First-principles data

Pb2ThSe4 (I-42d, no. 122)
functional: r2SCAN+rVV10
formation energy per atom: -1.2 eV atom⁻¹

Bi2IBr (C2/m, no. 12)
functional: r2SCAN+rVV10
formation energy per atom: -0.4 eV atom⁻¹

UHfC2 (P4/mmm, no. 123)
functional: DFT-r2SCAN
formation energy per atom: -0.6 eV atom⁻¹

Mg2Pd4Si (P4/mmm)
functional: DFT-r2SCAN
formation energy per atom: -0.6 eV atom⁻¹

In2AlAsSb2 (I-4m2, no. 119)
functional: DFT-PBEsol
formation energy per atom: -0.1 eV atom⁻¹

Ba2AuBi (I4/mmm, no. 139)
functional: r2SCAN+rVV10
formation energy per atom: -1.0 eV atom⁻¹

Hf2CN (P-6m2, no. 187)
functional: DFT-PBEsol
formation energy per atom: -1.3 eV atom⁻¹

CsNaTe3 (Cmc2_1, no. 36), NSP calculation
functional: r2SCAN+rVV10
formation energy per atom: -0.7 eV atom⁻¹

LuHfN2 (R-3m)
functional: DFT-r2SCAN
formation energy per atom: -2.0 eV atom⁻¹

YBe2Si2 (P-3m1, no. 164)
functional: DFT-r2SCAN
formation energy per atom: -0.2 eV atom⁻¹

KTl2GaF6 (Fm-3m)
functional: DFT-HSE06
formation energy per atom: -2.5 eV atom⁻¹

TaW2N3 (P-62c)
functional: DFT-PBEsol
formation energy per atom: -0.7 eV atom⁻¹

CaHgGe (P6_3mc, no. 186)
functional: DFT-r2SCAN
formation energy per atom: -0.6 eV atom⁻¹

HfS2 (Pnma, no. 62)
functional: r2SCAN+rVV10
formation energy per atom: -1.8 eV atom⁻¹

Hf3CoOs3Si2 (P-62m, no. 189)
functional: DFT-r2SCAN
formation energy per atom: -0.7 eV atom⁻¹

TaRe (Fd-3m, no. 227)
functional: DFT-PBE
formation energy per atom: -0.2 eV atom⁻¹

Mn3CrO8 (P2/m, no. 10)
functional: r2SCAN+U
formation energy per atom: -1.8 eV atom⁻¹

CaZn(CO3)2 (R32, no. 155)
functional: DFT-r2SCAN
formation energy per atom: -2.0 eV atom⁻¹

PaTc3C (Pm-3m, no. 221)
functional: DFT-r2SCAN
formation energy per atom: -0.3 eV atom⁻¹

AcPd2Pb (Pmma, no. 51)
functional: r2SCAN+rVV10
formation energy per atom: -0.8 eV atom⁻¹

Na2Mn2O5 (P-1)
functional: r2SCAN+U
formation energy per atom: -1.9 eV atom⁻¹

CsMgBi (P4/nmm, no. 129)
functional: HSEsol
formation energy per atom: -0.6 eV atom⁻¹

SrCu2ThTe4 (P-3m1)
functional: HSEsol
formation energy per atom: -1.0 eV atom⁻¹

Eu2Pd5AuH (Pmmm, no. 47)
functional: DFT-r2SCAN
formation energy per atom: -0.6 eV atom⁻¹